DFT results

Task: estimate the r2SCAN meta-GGA result for aluminum dissolved at low concentration in Ti3VN4 [#221] (remark: it replaces V; with a chemical potential of -1.68 eV for the replaced atom).
Answer: solution energy relative to the elemental solute -1.40 eV